Simulation summary

When a neutral C monovacancy (V_C) (site 2 of 2) in niobium titanium carbide Nb5TiC6 in C2/m (36 atoms per supercell, pure elements as reference) is calculated with DFT-PBEsol (remark: doubtful), the ΔE_f is 0.2 eV.

When the barium aluminum germanide Ba2Al2Ge3 in C2/m is calculated with DFT-r2SCAN, the reflectivity for light of wavelength 450 nm is 43 %, the reflectivity for light of wavelength 550 nm is 41 %, the reflectivity for light of wavelength 633 nm is 42 % and the reflectivity for light of wavelength 650 nm is 43 %.

When Sb on Te's site in Sr2MgTeO6 in C2/m is calculated with r2SCAN with HSE06 band edges (remark: further charges may be stable), the emission FWHM at 300 K for electron capture in charge state 0 is 0.69 eV.

We ran rVV10 on AsSeCl in P3m1 (at p = 3 GPa) and found that its lowest ω_opt(Γ) (< 0 if imaginary) is 115.1 cm-1.

When n-type carriers in OII-HfO2 is calculated with HSE06 + spin-orbit coupling, the thermopower at 300 K for a doping level of 1e+18 cm⁻³ is -482 uV/K, the thermopower at 300 K for a doping level of 1e+19 cm⁻³ is -286 uV/K, the thermopower at 300 K for a doping level of 1e+20 cm⁻³ is -112 uV/K and the thermopower at 300 K for a doping level of 1e+21 cm⁻³ is -25 uV/K.

We ran HSE06 + spin-orbit coupling on n-type carriers in spinel Mg2GeO4 and found that its maximum S²σ/τ at 300 K is 2.4 ×10¹⁰ W/(m K² s), its maximum S²σ/τ at 600 K is 6.8 ×10¹⁰ W/(m K² s) and its maximum S²σ/τ at 900 K is 12 ×10¹⁰ W/(m K² s).

When AmB4O7 in Pmn21 is calculated with DFT-HSE06, the calculated energy band gap is 3.8 eV.

When the chromium neptunium chloride CrNpCl6 in C2/m is calculated with r2SCAN+U+rVV10, the hole effective mass along [10−1] is 0.23 m₀, the hole effective mass along [101] is 12 m₀ and the m*_h,b is 24 m₀.

We ran DFT-r2SCAN on the cobalt platinum telluride Co2PtTe4 in Fd-3m and found that its EFG asymmetry (Te) is 0.00.

We ran r2SCAN+rVV10 with HSE06 band edges on the trigonal Ag2F(01-11)/β-FeSi2(110) interface (remark: this method failed a lab check: a barrier's change between two metals on one substrate) and found that its n-type SBH is 1.34 eV and its p-type SBH is 0.281 eV.

We ran DFT-r2SCAN on Sc3Pd2Al in P4/mmm and found that its ε_1 at 633 nm is -3.5 and its imaginary part of the dielectric function at 633 nm is 13.

When SrCo2(PO4)2 in P-1 is calculated with r2SCAN+U shifted to the HSE06 gap, the refractive index in the long-wavelength limit is 1.64, the ε_∞ is 2.70, the n(589 nm) is 1.66, the long-wavelength Δn is 0.031, the birefringence value (Δn) at λ = 589 nm is 0.033 and the Abbe value is 56.